{"formula": "monoclinic CsC₂O₂", "sg": "C2/m", "case": "Hᵢ⁰ center, periodic cell with 40 atoms", "xc": "TASK", "net spin moment of the cell [μB]": 1, "largest spin moment on one atom [μB]": 0.282}
{"formula": "monoclinic RbK₃Au₂Sb₂", "sg": "Pm", "case": "V_Sb⁰ center (10-fold site), periodic cell with 32 atoms", "xc": "PBEsol", "remark": "doubtful: the moment doesn't fit the electron count, so bands are partly filled on this k-mesh", "net spin moment of the cell [μB]": 0.750, "largest spin moment on one atom [μB]": 0.033}
{"formula": "HfTaFe4", "sg": "F-43m", "case": "neutral Hf vacancy, 24-atom cell", "xc": "r²SCAN", "remark": "doubtful", "net spin moment of the cell [μB]": 29.47}
{"formula": "rhombohedral ScGaMgO₄", "sg": "R3m", "case": "Li_Mg center, site fraction 1/4", "xc": "PBEsol", "remark": "doubtful: the moment doesn't fit the electron count, so bands are partly filled on this k-mesh", "net spin moment of the cell [μB]": 0.895, "largest spin moment on one atom [μB]": 0.111}
{"formula": "monoclinic MgCd₂Se₃", "sg": "Cm", "case": "P_Se center (site 2 of 6), site fraction 1/12", "xc": "r²SCAN", "remark": "doubtful: the moment doesn't fit the electron count, so bands are partly filled on this k-mesh", "net spin moment of the cell [μB]": 0.778, "largest spin moment on one atom [μB]": 0.281}
{"formula": "Zr2VTe6", "case": "neutral Te vacancy (next to 1 V and 2 Zr) in a sheet, 27-atom cell", "xc": "HISS", "remark": "doubtful", "net spin moment of the cell [μB]": 5.993}
{"formula": "MgAl₂O₄ spinel", "sg": "Fd3̄m", "case": "P_O center, site fraction 1/32", "xc": "PBEsol", "net spin moment of the cell [μB]": 1, "largest spin moment on one atom [μB]": 0.403}
{"formula": "monoclinic In₃Ga₃Al₂P₈", "sg": "Pm", "case": "V_P⁰ center (site 5 of 8), periodic cell with 32 atoms", "xc": "r²SCAN", "remark": "doubtful: the moment doesn't fit the electron count, so bands are partly filled on this k-mesh", "net spin moment of the cell [μB]": 0.889, "largest spin moment on one atom [μB]": 0.083}
{"formula": "trigonal CsRbTeF₆", "sg": "P3", "case": "Liᵢ⁰ center, periodic cell with 27 atoms", "xc": "mBEEF", "net spin moment of the cell [μB]": 1, "largest spin moment on one atom [μB]": 0.420}
{"formula": "rhombohedral YCd₂BiO₆", "sg": "R3", "case": "V_Bi⁰ center, periodic cell with 40 atoms", "xc": "TASK", "net spin moment of the cell [μB]": 4.997, "largest spin moment on one atom [μB]": 0.762}
{"formula": "Sn₃S₅Se", "case": "P_S center (site 2 of 2) in a sheet, site fraction 1/20", "xc": "HISS", "net spin moment of the cell [μB]": 1, "largest spin moment on one atom [μB]": 0.359}
{"formula": "Cs2GeP2", "sg": "Ibam", "case": "Sb substituting for Ge, 1 in 6", "xc": "r2SCAN+rVV10", "net spin moment of the cell [μB]": 1, "largest spin moment on one atom [μB]": 0.089}
{"formula": "γ-Li₃PS₄", "case": "Sb_S center (site 1 of 3), site fraction 1/16", "xc": "mTASK", "net spin moment of the cell [μB]": 0.997, "largest spin moment on one atom [μB]": 0.376}
{"formula": "pyrite-type SiN₂", "case": "W_Si center, site fraction 1/16", "xc": "r2SCAN+D3(BJ)-ATM", "net spin moment of the cell [μB]": 2, "largest spin moment on one atom [μB]": 1.070}
{"formula": "powellite (CaMoO₄)", "case": "vanadium at the calcium position, site fraction 1/8", "xc": "PBEsol", "net spin moment of the cell [μB]": 3}
{"formula": "chalcopyrite ZnGeP2", "sg": "I-42d", "case": "Rh substituting for Ge, 1 in 10", "xc": "r2SCAN+rVV10", "net spin moment of the cell [μB]": 0.935, "largest spin moment on one atom [μB]": 0.314}
{"formula": "cubic RbMgBO₃", "sg": "P2₁3", "case": "V_Rb⁰ center, periodic cell with 24 atoms", "xc": "WC", "net spin moment of the cell [μB]": 1, "largest spin moment on one atom [μB]": 0.074}
{"formula": "triclinic Ti₂CrTa₃C₆", "sg": "P1̄", "case": "N_C center (next to 2 Cr, 3 Ta and 1 Ti), site fraction 1/12", "xc": "HISS", "net spin moment of the cell [μB]": 4.882, "largest spin moment on one atom [μB]": 2.491}
{"formula": "triclinic CuWO₄", "case": "Ni_W center, site fraction 1/4", "xc": "r²SCAN", "remark": "not the ground state", "net spin moment of the cell [μB]": 3.994, "largest spin moment on one atom [μB]": 0.864}
{"formula": "rhombohedral Mg₂HfSnO₆", "sg": "R3", "case": "V_Hf⁰ center, periodic cell with 40 atoms", "xc": "PBEsol", "net spin moment of the cell [μB]": 4, "largest spin moment on one atom [μB]": 0.585}
{"formula": "W2SeTe3", "sg": "P-3m1", "case": "neutral W-on-Te antisite (site 1 of 3), 48-atom cell", "xc": "HSE06", "remark": "doubtful", "net spin moment of the cell [μB]": 0.500, "largest spin moment on one atom [μB]": 0.203}
{"formula": "hexagonal CdTe", "case": "Cd_Te⁰ center, periodic cell with 36 atoms", "xc": "LDA", "net spin moment of the cell [μB]": 0.000, "largest spin moment on one atom [μB]": 0.000}